First-principles data

- Pb2AlTaO6 (No. 225): DFT (r2SCAN) unit cell volume (40 atoms) 483.0 Å³, volume per atom 12.08 Å³
- Nb5S2 (No. 139): r²SCAN+rVV10 unit cell volume (14 atoms) 240.0 Å³